{"formula": "MgScNi", "sg": "I4mm", "xc": "PET-OMat-S (machine-learned potential)", "lowest optical phonon at the zone centre (negative if imaginary) [cm⁻¹]": 178.5}
{"formula": "SiAs2", "case": "neutral Si monovacancy (VSi) (site 1 of 2) in a sheet, 48-atom cell", "xc": "r2SCAN", "ionization energy [eV]": 5.12}